Crystal, Space group, Method, Result
cubic Sr₂Si, -, r²SCAN, unit-cell volume 444.0 Å³; number of formula units Z 4
Pb2 S1 Se1, P4/mmm, PET-OMat-S (machine-learned potential), volume of the conventional unit cell 114.4 Å³; number of formula units Z 1; volume per atom 28.61 Å³
Ga2 S1 Sn1, I4̄2d, TM, unit-cell volume (16 atoms) 393.4 Å³
Ga3AlAs4, Pc, PBEsol, unit cell volume 368.2 Å³; number of formula units Z 2
Ce1 I1 K1 O6, P312, r²SCAN, cell volume (9 atoms) 158.2 Å³
Ir1 Te2 Tl1, P3̄m1, HISS, unit cell volume (Z = 1) 109.9 Å³
Cd1 Mg1 O4 Zn2, P3m1, MACE-MPA-0 (machine-learned potential), volume of the unit cell 107.1 Å³; number of formula units Z 1
RaZrV2O8, P-3m1, r²SCAN, unit cell volume 207.4 Å³; number of atoms in the cell 12; volume per atom 17.28 Å³